Calculated properties

RhPt$_{3}$ in Pm$\bar{3}$m
functional: DFT (r2SCAN)
remark: metallic, and in good metals electrons carry most of the heat
Wiedemann–Franz estimate of κ$_{e}$ at T = 300 K: 70 W/m·K
B/G: 2.82
longitudinal speed of sound: 4.29 km/s
transverse acoustic velocity: 2.10 km/s
v$_{m}$: 2.36 km/s
θ$_{Debye}$: 285 K
κ$_{ph}$,min: 0.78 W/m·K